Calculated properties

We ran r2SCAN+rVV10 on rhombohedral KHf2(AsO4)3 (No. 167) and found that its total magnetic moment per formula unit is 0.00 μB. When cubic calcium palladium antimonide (CaPd6Sb) (No. 225) is calculated with r²SCAN, the total magnetic moment per formula unit is 0.00 μB. When rosiaite-type NiSb2O6 (P-31m) is calculated with HSE03 (remark: other calculations of this phase find no net moment), the total magnetic moment per formula unit is 2.00 μB. When rhombohedral iron chromium oxide (FeCrO2) (No. 166) is calculated with r2SCAN+U, the total magnetic moment per formula unit is 6.21 μB. We ran GGA-PBEsol on cubic GdPtHgMg intermetallic (No. 216) (remark: another spin order may be lower) and found that its total magnetic moment per formula unit is 7.15 μB. We ran r²SCAN on trigonal lanthanum beryllium aluminum silicide (LaBeAlSi2) (No. 156) and found that its total magnetic moment per formula unit is 0.00 μB. When Cs2Tl8Al10HfGe9O40 (P-4) is calculated with HSE, the total magnetic moment per formula unit is 0.00 μB. When CaCu3SiGe3O12 (R-3) is calculated with r²SCAN (remark: another spin order may be lower), the total magnetic moment per formula unit is 3.0 μB. When NpSi (P21/m) is calculated with LDA, the total magnetic moment per formula unit is 0.00 μB. We ran rSCAN on TiHfW2N4 (Pmm2) and found that its total magnetic moment per formula unit is 0.34 μB. When monoclinic strontium molybdenum oxide (Sr5Mo3O12) (No. 14) is calculated with r²SCAN, the total magnetic moment per formula unit is 0.00 μB. When orthorhombic iron nickel silicide (Fe2Ni3Si3) (No. 63) is calculated with r²SCAN, the total magnetic moment per formula unit is 0.00 μB. We ran GGA-PBE on B2 iron monoaluminide (remark: other calculations of this phase find no net moment) and found that its total magnetic moment per formula unit is 0.72 μB. When orthorhombic AlNi5 intermetallic (No. 65) is calculated with optPBE-vdW, the total magnetic moment per formula unit is 1.19 μB. We ran r²SCAN on Be2CoO3 (Cmc21) and found that its total magnetic moment per formula unit is 0.00 μB. When hexagonal zirconium aluminum carbide (Zr2Al3C4) (No. 194) is calculated with r²SCAN, the total magnetic moment per formula unit is 0.00 μB. When tetragonal YRuPO (No. 129) is calculated with r²SCAN, the total magnetic moment per formula unit is 0.00 μB. When BaLa2ZnO5 (I4/mcm) is calculated with r2SCAN+rVV10, the total magnetic moment per formula unit is 0.00 μB. We ran r²SCAN on V2CoRh3 (Cmmm) and found that its total magnetic moment per formula unit is 0.22 μB. When trigonal YPO4·H2O (No. 145) is calculated with r2SCAN+rVV10, the total magnetic moment per formula unit is 0.00 μB. When TaCo2B2 (I4/mmm) is calculated with r²SCAN, the total magnetic moment per formula unit is 0.00 μB. We ran r²SCAN on tetragonal scandium boride (ScB4) (No. 127) and found that its total magnetic moment per formula unit is 0.00 μB. We ran r2SCAN+rVV10 on trigonal vanadium pentoxide (No. 150) and found that its total magnetic moment per formula unit is 0.00 μB. We ran r²SCAN on hexagonal nickel zirconium germanide (Ni2ZrGe) (No. 194) and found that its total magnetic moment per formula unit is 0.27 μB.